{"formula": "SnVS4", "sg": "Cmmm, No. 65", "xc": "GGA-PBEsol", "remark": "another spin order may be lower", "net moment per formula unit [μB]": 1.03}
{"formula": "monazite-type CrPbO4", "xc": "r²SCAN", "net moment per formula unit [μB]": 0.00}